Calculated properties

Task: estimate the r²SCAN+U result for TlNi3O6 (C2/m, monoclinic).
Answer: Curie Weiss temperature 54 K

Task: estimate the DFT (r2SCAN) result for Sr3YTi2O9 (P-3m1, trigonal).
Answer: magnetisation 0.058 T and spin polarisation at Fermi level -93 %

Q: What does DFT (r2SCAN) give for K3O(NO2) (I4cm, tetragonal)?
A: The highest polar longitudinal frequency is 1255 cm-1.

Task: estimate the hybrid DFT (HSE06) result for KCuTiSe2S (P21/m).
Answer: computed least direct gap 0.70 eV, computed band gap with spin-orbit coupling 0.59 eV and computed least direct gap with spin-orbit coupling 0.69 eV

Task: estimate the PET-MAD-S 1.6 (machine-learned potential) result for ordered Hf0.5Zr0.5NbGa (P4/mmm, tetragonal).
Answer: formation energy -0.47 eV/atom

Q: What does r²SCAN+rVV10 with HSE06 band edges give for the point defect Co_Mg in ordered Mg0.5Cd0.5Te0.75Se0.25 (C2, monoclinic)?
A: The zero phonon line (hole capture at charge -1) is 1.97 eV, the relaxation energy (hole capture at charge -1) is 0.19 eV, the mean phonon energy (hole capture at charge -1) is 19 meV, the lower bound on the Huang Rhys factor (hole capture at charge -1) is 10.1, the classical barrier to nonradiative capture (hole capture at charge -1) is 4.19 eV and the emission peak if radiative (hole capture at charge -1) is 1.78 eV.

Task: estimate the DFT (r2SCAN) result for NaTl2RhF6 (Fm-3m, cubic).
Answer: rms displacement along one axis at 298 K (Na) 0.110 Å, rms displacement along one axis at 298 K (Tl) 0.146 Å, rms displacement along one axis at 298 K (Rh) 0.087 Å and rms displacement along one axis at 298 K (F) 0.146 Å

Q: What does r²SCAN+rVV10 give for Cs2NpPuSe4 (P2/m, monoclinic)?
A: The sizes of spin moments (with spin-orbit coupling, Np) is 3.58 μB, the sizes of spin moments (with spin-orbit coupling, Pu) is 4.71 μB and the net spin moment (with spin-orbit coupling) is 8.73 μB per formula unit.